Computed values

With PBEsol, we obtain for Ru2CoAl3 (P-3m1) a cell volume V of 75.63 Å³ and a number of atoms in the cell of 6.
Calculations on Ru2AgCu3 (Amm2) with LDA yield a cell volume V of 153.8 Å³ and a number of formula units Z of 2.